{"compound": "rhombohedral PdBaGe2", "space_group": "R-3m, #166", "method": "r2SCAN", "ε″ (interband, 3 eV)": 11, "ε″ (interband, 5 eV)": 7.1}
{"compound": "orthorhombic BaTeS2", "space_group": "Imm2, #44", "method": "HSE06 with spin–orbit coupling", "Seebeck coefficient S of the undoped material at 900 K [μV/K]": 199}
{"compound": "hexagonal Bi4CaSi3O13", "space_group": "P63, #173", "method": "r2SCAN", "B/G": 1.80, "longitudinal sound velocity [km/s]": 4.60, "transverse wave speed cT [km/s]": 2.60, "vm [km/s]": 2.89, "Debye characteristic temperature [K]": 361, "minimum lattice thermal conductivity [W m⁻¹ K⁻¹]": 0.96}
{"compound": "monoclinic PaSrK2S4", "space_group": "P2/m, #10", "method": "r2SCAN+rVV10", "effective density of states for holes at T = 300 K [cm⁻³]": 6.2e+20, "energy separation to the next valence band of the same spin [eV]": 2.18, "E_VBM − E_VBM(opposite spin) [eV]": 2.05}
{"compound": "orthorhombic AlAu3Ba2", "space_group": "Pmm2, #25", "method": "r2SCAN", "shear elastic modulus [GPa]": 16.6, "Young's modulus [GPa]": 44.8, "Poisson's ratio ν": 0.35, "density [g/cm^3]": 8.68, "bulk modulus B [GPa]": 45.9, "Ranganathan–Ostoja-Starzewski anisotropy index": 0.34}
{"compound": "triclinic Rb2SiP4O13", "space_group": "P-1, #2", "method": "r2SCAN", "high-frequency dielectric constant ε∞": 2.39, "phonon contribution to the static permittivity": 3.53, "n": 1.54, "linear birefringence": 0.022, "R (below Eg)": 0.046, "electronic dipole polarizability [Å³ per formula unit]": 21.1}
{"compound": "trigonal ordered In0.5Ga0.5S0.5Te0.5", "space_group": "P-3m1, #164", "method": "rVV10", "min. optical phonon freq. at Γ (imag. as negative) [cm^-1]": 19.68}
{"compound": "rhombohedral NiMgLi2F6", "space_group": "R3, #146", "method": "HSE06", "theoretical Eg [eV]": 6.59}
{"compound": "tetragonal Sn4Au3AgLa2", "space_group": "P-4m2, #115", "system": "V_Au⁰ center (4-fold site), supercell size: 30 atoms", "method": "r2SCAN", "density of electronic states g(E) within roughly 0.4 eV on either side of the Fermi level [states/eV per atom]": 0.393}
{"compound": "monoclinic MnMg4Se5", "space_group": "Cm, #8", "method": "r2SCAN+rVV10", "heat of formation [eV per atom]": -1.34}
{"compound": "hexagonal FeHfGe", "space_group": "P-62m, #189", "method": "r2SCAN", "formation energy relative to the convex hull [meV atom⁻¹]": 21, "cohesive energy Ec [eV per atom]": 5.51, "density [g/cm^3]": 10.91, "E_form (SOC) [eV per atom]": -0.538}
{"compound": "hexagonal NiLi5", "space_group": "P-62m, #189", "method": "MACE-MPA-0 (machine-learned potential)", "min. optical phonon freq. at Γ (imag. as negative) [cm^-1]": 120.5}